Simulation summary

formula & space group & theory & remark & result \\
\hline
Hf2NiRh & P4/mmm & PET-OMat-S (machine-learned potential) & - & unit cell volume (4 atoms) 66.91 Å³ \\
Y2O2Te & C2/c & r2SCAN & - & unit cell volume 388.4 Å³; number of formula units Z 4 \\
Ti2Rh2BiAs & P-4m2 & optB86b-vdW & - & unit cell volume (6 atoms) 110.9 Å³ \\
Ba$_2$SnPbO$_6$ & C2/m, no. 12 & HSE06 & - & unit cell volume 294.9 Å³; number of formula units Z 2 \\
In4P2BiSb & Pmm2 & r2SCAN & - & unit cell volume 247.5 Å³; number of formula units Z 1 \\
NaBaTi2O6 & P4/mmm & BEEF-vdW & - & unit cell volume (Z = 1) 125.8 Å³ \\
LaSc$_2$BiO$_6$ & R32, no. 155 & SevenNet-0 (machine-learned potential) & - & unit cell volume (hexagonal axes) 406.8 Å³; number of formula units Z 3 \\
Hg$_2$AsF & R3m, no. 160 & CHGNet 0.3.0 (machine-learned potential) & doubtful: it relaxed to a cell whose proportions differ from the given one's by over 8% & unit cell volume (hexagonal axes, Z = 3) 317.0 Å³ \\
Mg$_2$LaSbO$_6$ & R-3, no. 148 & PBE & - & unit cell volume (hexagonal axes, 30 atoms) 406.8 Å³ \\
MgIn$_3$Pt$_4$Zn$_4$ & Pmm2, no. 25 & PET-MAD-S 1.6 (machine-learned potential) & - & unit cell volume 200.6 Å³; number of formula units Z 1 \\
BaPbTa2O6 & P4/mmm & r2SCAN & - & unit cell volume 135.6 Å³; number of atoms in the cell 10 \\
MgVAsO$_6$ & P-31c, no. 163 & r2SCAN & - & unit cell volume 182.0 Å³; number of formula units Z 2 \\
BaCu2Ga & R-3m & PBEsol & - & unit cell volume (hexagonal axes) 265.1 Å³; number of atoms in the cell 12; volume per atom 22.09 Å³ \\
Ti$_{15}$TeO$_{32}$ & Fmm2, no. 42 & r2SCAN & - & unit cell volume (192 atoms) 2037 Å³ \\
NbMo$_4$Si & Amm2, no. 38 & r²SCAN+SOC & - & unit cell volume (12 atoms) 184.9 Å³; volume per atom 15.41 Å³ \\
Pb3TiO5 & P21 & r²SCAN+rVV10 & - & unit cell volume (18 atoms) 310.1 Å³; volume per atom 17.23 Å³ \\